Computed values

crystal, space group, case, method, tensile surface stress averaged over directions [N/m]
CaYCuTe3(001), P21/m, "terminated by 2 Te, with Y beneath", r²SCAN+rVV10, 0.7
LaRh2P2(101), P4/nmm, "terminated by half a plane of La, with RhP beneath", DFT (r2SCAN), 1.6
ordered In0.5Ga0.5As0.5P0.5(11-20), R3m, "InGaAsP-terminated, with InGaAsP beneath", r²SCAN+rVV10, 0.9
Ba3SiI2(010), Fddd, "Ba-terminated, with BaSiI2 beneath", r²SCAN+rVV10, 0.3
type-I clathrate Si(211), Pm-3n, "terminated by half a plane of Si, with Si, Si, 3 Si and 2 Si beneath", DFT (r2SCAN), 0.6
Ti5Si4, Pnma, "(001) surface, ending in half a plane of Ti over 2 Si, Si, Si, 4 Ti, 4 Ti, Si, Si, 2 Si, 2 Ti and 2 Si", DFT (r2SCAN), 1.8
La3Au4Ge4(121), Immm, "Au-terminated, with Ge beneath", DFT (r2SCAN), 0.7
YGe(001), Pnma, "Y-terminated, with Ge beneath", DFT (r2SCAN), 0.3
ZrCoP(100), Pnma, "Zr-terminated, with Co beneath", DFT (r2SCAN), 0.5
bcc Ta(110), -, "Ta-terminated, with Ta beneath", DFT (r2SCAN), 3.0
SrAg2Te2(10-11), P-3m1, "Ag-terminated, with Te beneath", r²SCAN+rVV10, 0.4
Ba2Sn(100), Pnma, "Ba-terminated, with Ba beneath", DFT (r2SCAN), 0.6
LaCuZn2(001), Cmcm, "Zn-terminated, with LaCu beneath", DFT (r2SCAN), 0.1
LaPtGa2Al4(001), P4/mmm, "terminated by half a plane of La, with Ga beneath", DFT (r2SCAN), 1.7
ordered Mg0.5Zn0.5Se(112), P-4m2, "MgZnSe2-terminated, with MgZnSe2 beneath", r²SCAN+rVV10, 0.2
LaIrSi(110), P213, "La-terminated, with LaIrSi beneath", DFT (r2SCAN), 0.8
SnS(150), Cmc21, "Sn-terminated, with S and Sn beneath", r²SCAN+rVV10, 0.6
InGa2N3, Cmc21, "(100) surface, ending in N over Ga", DFT (r2SCAN), -1.9
MgIn2F4, C2/c, "(110) surface, ending in In over F", DFT (r2SCAN), 0.1
BaCoN3, C2/m, "(001) surface, ending in N over N and Ba", DFT (r2SCAN), -0.1
La3Ag2In4, C2/m, "(010) surface, ending in La3Ag2In4 over La3Ag2In4", DFT (r2SCAN), 1.0
Ba4TiRu3O12(01-12), R-3m, "BaO-terminated, with BaO2 beneath", DFT (r2SCAN), 0.5
AuV2S4(010), Imm2, "terminated by half a plane of Au, with 2 S beneath", DFT (r2SCAN), 1.0
AgMgSn2Te4, P2/m, "(001) surface, ending in half a plane of AgSn over Te", r²SCAN+rVV10, -0.4
Hg(OH)F(001), P212121, "Hg-terminated, with OHF beneath", DFT (r2SCAN), 0.6
NaCl-type CdSe(111), -, "terminated by half a plane of Se, with Cd beneath", DFT (r2SCAN), 0.0
Mo2N(001), Pbcn, "Mo-terminated, with N beneath", DFT (r2SCAN), 3.5
CaY2Cu3(001), P4/mmm, "terminated by half a plane of Ca, with Cu beneath", DFT (r2SCAN), 0.3
scheelite-type BaWO4, I41/a, "(101) surface, ending in Ba over O", DFT (r2SCAN), 0.1
Zr5Al3C(0001), P63/mcm, "terminated by half a plane of Zr2C, with Zr3Al3 beneath", DFT (r2SCAN), 0.4
YbMo2Al4, I4/mmm, "(101) surface, ending in half a plane of Yb over Mo", DFT (r2SCAN), 1.5
FeSi-type PdGa(100), -, "PdGa-terminated, with PdGa beneath", DFT (r2SCAN), 1.2